Computed values

## CaGe2O5 (Pbam)
DFT (r2SCAN) results
fraction of the positive contribution to thermal expansion canceled by modes with negative Grüneisen parameters at room temperature (r2SCAN): 0.00 %
mean linear thermal expansion coefficient at room temperature within the full quasi-harmonic approximation (r2SCAN): 7.2 10⁻⁶/K

## Lu2BeC2 (I4/mmm)
DFT (r2SCAN) results
fraction of the positive contribution to thermal expansion canceled by modes with negative Grüneisen parameters at room temperature (r2SCAN): 5 %
mean linear thermal expansion coefficient at room temperature within the full quasi-harmonic approximation (r2SCAN): 6.9 10⁻⁶/K

## Cr2Hf2C3 (C2/m)
DFT (r2SCAN) results
fraction of the positive contribution to thermal expansion canceled by modes with negative Grüneisen parameters at room temperature (r2SCAN): 0.00 %
mean linear thermal expansion coefficient at room temperature within the full quasi-harmonic approximation (r2SCAN): 6.1 10⁻⁶/K

## Li4NaF5 (R-3m)
DFT (r2SCAN) results
fraction of the positive contribution to thermal expansion canceled by modes with negative Grüneisen parameters at room temperature (r2SCAN): 0.00 %

## delafossite AlAuO2 (R-3m)
DFT (r2SCAN) results
fraction of the positive contribution to thermal expansion canceled by modes with negative Grüneisen parameters at room temperature (r2SCAN): 0.00 %
mean linear thermal expansion coefficient at room temperature within the full quasi-harmonic approximation (r2SCAN): 7.4 10⁻⁶/K